Calculated properties

r2SCAN+U predicts that CoV<sub>3</sub>Sb<sub>2</sub>P<sub>6</sub>O<sub>24</sub> [P1] has a formation enthalpy of -2.3 eV atom⁻¹.
r²SCAN predicts that KTlH<sub>2</sub>F<sub>4</sub> [I422] has a formation enthalpy of -2.1 eV atom⁻¹.
OFR2 gives Ag2SnH6 [P-3m1] a formation enthalpy of 0.4 eV atom⁻¹.
LAK gives spinel Ti<sub>2</sub>LiO<sub>4</sub> [Fd-3m] a formation enthalpy of -3.1 eV atom⁻¹.
MACE-MPA-0 (machine-learned potential) predicts that Fe<sub>2</sub>BaSi [P6<sub>3</sub>/mmc] has a formation enthalpy of -0.1 eV atom⁻¹.
AM05 gives Pd<sub>5</sub>ZrAs [P4/mmm] (remark: doubtful: it includes the strain energy of another functional's geometry) a formation enthalpy of -0.7 eV atom⁻¹.
r²SCAN predicts that CuBSeS [Cc] has a formation enthalpy of -0.3 eV atom⁻¹.
MACE-MPA-0 (machine-learned potential) predicts that ScHf3C2S2 [P3m1] has a formation enthalpy of -1.4 eV atom⁻¹.
r2SCAN+rVV10 predicts that BiAs<sub>3</sub>Se<sub>6</sub> [P2<sub>1</sub>/m] has a formation enthalpy of -0.2 eV atom⁻¹.
r²SCAN predicts that RhPdCu [P4/nmm] has a formation enthalpy of 0.0 eV atom⁻¹.
r²SCAN gives ZnPtLaGe<sub>2</sub> [I-4m2] a formation enthalpy of -0.8 eV atom⁻¹.
r²SCAN gives CdCuDy [P-62m] a formation enthalpy of -0.3 eV atom⁻¹.
r²SCAN predicts that Cu<sub>14</sub>PdGe [Amm2] has a formation enthalpy of 0.0 eV atom⁻¹.
rev-vdW-DF2 gives NiSr<sub>2</sub>O<sub>2</sub>Br<sub>2</sub> [I4/mmm] (spins ferromagnetic) a formation enthalpy of -2.2 eV atom⁻¹.
vdW-DF predicts that VZrHfS<sub>6</sub> [R3] (remark: doubtful: it includes the strain energy of another functional's geometry) has a formation enthalpy of -1.5 eV atom⁻¹.
r2SCAN+D4 gives Ge2AsTe3Cl [R-3m] a formation enthalpy of -0.2 eV atom⁻¹.
TPSS gives AuRbS<sub>2</sub> [Cmcm] a formation enthalpy of -0.6 eV atom⁻¹.
r2SCAN+U gives VNaK<sub>2</sub>F<sub>6</sub> [R-3m] a formation enthalpy of -3.2 eV atom⁻¹.
In experiments on P2S3 (phase not stated), the formation enthalpy is -19.2 kcal/mol (298 K). HSE06+D3 gives P<sub>2</sub>S<sub>3</sub> [P2<sub>1</sub>/c] a formation enthalpy of -0.2 eV atom⁻¹.
r2SCAN+U+rVV10 predicts that FeI3Cl4 [Imm2] has a formation enthalpy of -0.5 eV atom⁻¹.
r2SCAN+U predicts that Co2As2O7 [P1] has a formation enthalpy of -1.4 eV atom⁻¹.
r²SCAN gives BeB<sub>2</sub>O<sub>4</sub> [Cmc2<sub>1</sub>] a formation enthalpy of -2.6 eV atom⁻¹.
r²SCAN gives Sc4In3Si [Pmm2] a formation enthalpy of -0.5 eV atom⁻¹.
r²SCAN predicts that InCa<sub>3</sub>As<sub>2</sub>N [Immm] has a formation enthalpy of -1.1 eV atom⁻¹.